DFT results

NaCu7O4 (C2/m) was studied in vdW-DF-cx (remark: doubtful: it includes the strain energy of another functional's geometry), where its formation energy equals -0.5 eV per atom.
Zr2RuPt3Si4 (P-4m2) (at a pressure of 20 GPa) was studied in WC, where its density of states within about 0.2 eV of the Fermi level equals 0.327 states/eV per atom.
Within DD-RSH-CAM, K at the Ba position (KBa) in witherite (BaCO3) (Pnma) (remark: further charges may be stable) is found to have a transition level above valence band (0/-1) of 2.12 eV and a transition level below conduction band (0/-1) of 6.98 eV.
CsLi2BS3 (Pnma) (at 300 K) was studied in r2SCAN meta-GGA, where its lattice thermal conductivity (a) equals 0.55 W/(m K), its lattice thermal conductivity (b) equals 0.66 W/(m K) and its lattice thermal conductivity (c) equals 0.59 W/(m K).
Zr2Ta2SiGe (Imma) (+2% biaxial strain in the (001) plane) was studied in OFR2, where its density of states within about 0.4 eV of the Fermi level equals 0.468 states/eV per atom.
Within r2SCAN+rVV10, Rb2SbBr6 (Fm-3m) (remark: metallic, and in good metals electrons carry most of the heat) is found to have a bulk over shear modulus of 2.08, a longitudinal sound speed of 2.63 km/s, a transverse sound speed of 1.43 km/s, a mean sound speed of 1.59 km/s, a Debye temperature of 147 K and a minimum lattice thermal conductivity of 0.30 W/(m K).
Se (C2/m) (at 4 GPa) was studied in r2SCAN+D3(BJ), where its lowest optical phonon at the zone centre (negative if imaginary) equals -120.7 cm⁻¹.
Within r2SCAN meta-GGA, IrNiGeSi (Pmn21) is found to have a density of states within about 0.2 eV of the Fermi level of 0.159 states/eV per atom.
SrY4Se5 (R-3m) was studied in r2SCAN meta-GGA, where its formation energy equals -2.1 eV per atom.
Within vdW-DF3-opt2, GaBAs2 (R3m) (remark: doubtful: the gap is so narrow that the bands may be crossed or inverted) is found to have a theoretical band gap of 0.1 eV.
Tc4Os3Al (P2/m) was studied in r2SCAN meta-GGA, where its volume equals 14 Å³ per atom.
Within HSE06 hybrid DFT, tetragonal BaTiO3 is found to have a magnetic moment of 0.0 μB per atom.
Within r2SCAN meta-GGA, Sr2PtCmO6 (P21/c) is found to have a formation energy with spin-orbit coupling of -2.426 eV/atom and a states at Fermi level with spin-orbit coupling of 0.72 per eV per atom.
La2SeS (R-3m) was studied in r2SCAN+rVV10, where its bulk modulus equals 80 GPa.
Within r2SCAN+rVV10 shifted to the HSE06 gap, Sr3PoSe2 (P-3m1) is found to have a refractive index at long wavelengths of 2.32, an electronic permittivity of 5.40, a refractive index at 589 nm of 2.50, a birefringence at long wavelengths of 0.003, a birefringence at 589 nm of 0.015 and an onset of direct absorption at 1 per μm of 2.68 eV.
Within r2SCAN meta-GGA, La2Pd7In12 (P-6) is found to have a states at the Fermi level of 0.30 per eV per atom.